Simulation summary

Compound	Theory	Work of separation [J/m²]	Shortest distance across [Å]	Interface dipole [eV]
cubic HfO2(111)/scheelite HfGeO4(112)	r²SCAN+rVV10	2.87	1.81	-0.43
cubic GeTe(111)/α-BaCu2Se2(101)	r²SCAN+rVV10	0.700	2.35	0.338